SbS24I3 (R3m, rhombohedral) by r2SCAN+rVV10 -> computed lowest direct bandgap 2.51 eV, computed energy gap including spin-orbit interaction 2.43 eV; vs expt.: band gap = 2.52 eV
C10H14GeN6O4 (C2/c, monoclinic) by HSE06 -> computed lowest direct bandgap 4.03 eV, computed energy gap including spin-orbit interaction 3.96 eV
Bi12GeO20 (I23, cubic), on the r2SCAN structure by G0W0 from r2SCAN -> computed lowest direct bandgap 4.17 eV
LaBO3 (P-1) by HSE06 -> computed lowest direct bandgap 6.83 eV, computed energy gap including spin-orbit interaction 6.83 eV
GdYH2I4 (P-6m2, hexagonal) by r2SCAN+rVV10 -> computed lowest direct bandgap 2.71 eV, computed energy gap including spin-orbit interaction 2.40 eV
K3NaSn3Se8 (P4/nbm, tetragonal) by PBE0 -> computed lowest direct bandgap 3.16 eV
Cs4V2O3(SO4)4 (P-1, triclinic) by HSE06 -> computed lowest direct bandgap 3.40 eV, computed energy gap including spin-orbit interaction 3.40 eV
C14H17ClN2 (P-1, triclinic) by HSE06 -> computed lowest direct bandgap 5.13 eV, computed energy gap including spin-orbit interaction 4.98 eV
YSc5N6 (C2/m, monoclinic) by r2SCAN -> computed lowest direct bandgap 1.17 eV
Ba2RuO5 (I4mm, tetragonal) by HSE06 -> computed lowest direct bandgap 2.30 eV, computed energy gap including spin-orbit interaction 1.99 eV
Ba3Al2(PO4)4 (P-1) by HSE06 -> computed lowest direct bandgap 6.94 eV, computed energy gap including spin-orbit interaction 6.91 eV
MgBeTe2 (Pca2_1, orthorhombic) by HSE06 -> computed lowest direct bandgap 3.10 eV, computed energy gap including spin-orbit interaction 2.82 eV